We ran PBE on cubic MgCu₂ (space group Fd-3m) and found that its cell volume (24 atoms) is 349.2 Å³.
We ran SevenNet-l3i5 (machine-learned potential) on tetragonal TaNb₄CN₄ (space group I4mm) and found that its cell volume (Z = 2) is 221.7 Å³.